According to r2SCAN+rVV10, Ag3NbS4 in P-43m (at 300 K) has a frequency below which heat is carried in 100 nm grains (50%) of 25 cm-1 and a frequency below which heat is carried in 100 nm grains (90%) of 53 cm-1. According to r2SCAN meta-GGA, NaInSi2O6 clinopyroxene (at 600 K) has a frequency below which heat is carried in 100 nm grains (50%) of 115 cm-1 and a frequency below which heat is carried in 100 nm grains (90%) of 690 cm-1.